DFT-r2SCAN predicts that Ca2S5ZnZr (Cmc2_1) has a Pugh's ratio B/G of 1.52, a P-wave velocity V_P of 4.92 km/s, a shear wave velocity of 2.91 km/s, an average sound speed v_avg of 3.22 km/s, a θ_Debye of 345 K and a glass limit of κ_lat of 0.77 W/m·K.
DFT-PBEsol predicts that Au6Ta7 (R-3m) has a V/N of 17.4 Å³/atom.
DFT-r2SCAN gives Rh4TiZn3 (P4/mmm) a Ti 3d projected DOS at the Fermi level (states/eV per Ti atom) of 0.37, a Rh 4d projected DOS at the Fermi level (states/eV per Rh atom) of 0.40 and a Zn 3d projected DOS at the Fermi level (states/eV per Zn atom) of 0.013.
DFT-r2SCAN predicts that MoWZr (Imma) has a C11 of 307 GPa, a C12 of 148 GPa, a C13 of 165 GPa, a C22 of 326 GPa, a C23 of 166 GPa and a C33 of 298 GPa.
DFT-r2SCAN gives Sc3Ni2RuGa3 (P-62m) an EFG V_zz (Sc) of -0.38 ×10²¹ V/m², a scandium electric field gradient (EFG) asymmetry parameter of 0.61, a modulus of the scandium nuclear quadrupole coupling e²Qq/h of 2.04 MHz, a highest ν_NQR(Sc) of 0.420 MHz, an EFG V_zz (Ni) of 7.20 ×10²¹ V/m² and a nickel electric field gradient (EFG) asymmetry parameter of 0.00.
DFT-r2SCAN predicts that Li3P7 (P2_12_12_1) has a F_vib(50 K) of 51 meV/atom, a F_vib(100 K) of 49 meV/atom, a F_vib(200 K) of 37 meV/atom, a F_vib(298 K) of 16 meV/atom, a F_vib(600 K) of -86 meV/atom and a F_vib(1000 K) of -279 meV/atom.
DFT-r2SCAN gives As5Cd2Ga4InS5Zn3 (Pmm2) a bulk modulus B_0 of 69 GPa.
DFT-r2SCAN predicts that Al4Pt2Zr (Pnma) has an ε_2^inter(0.5 eV) of 66, an ε_2^inter(0.75 eV) of 38, an ε_2^inter(1 eV) of 22, an ε_2^inter(1.25 eV) of 18, an ε_2^inter(1.5 eV) of 19 and an ε_2^inter(2 eV) of 19.
DFT-r2SCAN gives the (010) surface of MgBe2Te3 (Cmc21) a surface energy of 0.35 J m⁻².
r2SCAN+rVV10 gives AgHgI4Li (I-4) a band gap pressure coefficient of 1.1 meV/GPa, a computed volumetric deformation potential of the energy gap of -0.02 eV, a computed volume deformation potential of the minimum direct band gap of -0.02 eV and a hydrostatic bulk modulus of 16.9 GPa.
r2SCAN shifted to the HSE06 gap predicts that La2O5Se2Zr2 (I4/mmm) has a refractive index in the long-wavelength limit of 2.29, a high-frequency dielectric constant of 5.24, a refractive index at a wavelength of 589 nm of 2.39, a birefringence in the long-wavelength limit of 0.020, a birefringence value (Δn) at λ = 589 nm of 0.032 and an Abbe coefficient of 17.
r2SCAN+rVV10 gives Im-3m W(100) on Pnma TiSi(210) a work of separation per unit area of 4.32 J m⁻², a minimum atom–atom distance between film and substrate of 2.40 angstrom and a V_CPD of 0.0192 eV.